Calculated properties

Crystal; Symmetry; Theory; Remark; Result
MoSSe; #164; PET-OMAD-S+D3(BJ) (machine-learned potential); -; cell volume (Z = 4) 209.1 Å³
Na2PtP2; Cmcm; PBEsol; -; "unit cell volume (20 atoms) 414.3 Å³; volume per atom 20.72 Å³"
BaLaAgCl6; P3; r2SCAN+rVV10; -; "cell volume V 228.9 Å³; number of atoms in the cell 9"
K2N2Cl; C2/m; PBEsol; -; conventional cell volume (Z = 2) 229.9 Å³
MnBe6Al2; #44; r²SCAN; -; unit cell volume (36 atoms) 346.0 Å³
DyGaSn; #194; r²SCAN; -; "volume of the conventional unit cell 287.3 Å³; number of atoms in the cell 12"
alpha-GeSe; Pnma; rVV10; -; volume of the unit cell (Z = 4) 200.6 Å³
Li4CaP2; #166; PET-OMat-S+D3(BJ) (machine-learned potential); -; "volume of the conventional unit cell (hexagonal axes, 21 atoms) 325.0 Å³; volume per atom 15.47 Å³"
HfPdGa; #187; MS2; doubtful: the cell isn't fully relaxed; "cell volume 49.63 Å³; number of atoms in the cell 3; volume per atom 16.54 Å³"
LaInZnTeSe2; Pm; r2SCAN+rVV10; -; "volume of the unit cell 374.8 Å³; number of atoms in the cell 12; volume per atom 31.23 Å³"
ZnGePAs; #9; r²SCAN; -; "unit cell volume 338.5 Å³; number of formula units Z 4; volume per atom 21.16 Å³"
InBF4; #63; r2SCAN+rVV10; -; cell volume (Z = 4) 360.2 Å³
Cs2TiBr6; Fm-3m; HSE06; -; conventional cell volume (Z = 4) 1316 Å³
CaHfO3; R-3; PBEsol; -; conventional cell volume (hexagonal axes, 30 atoms) 399.6 Å³
NbCoCu4; #216; r²SCAN; doubtful: a missing or small moment may come from starting with too little spin, or none; "cell volume 294.3 Å³; number of atoms in the cell 24"
HfPdCuIn; F-43m; r²SCAN; -; "volume of the conventional unit cell 269.3 Å³; number of atoms in the cell 16"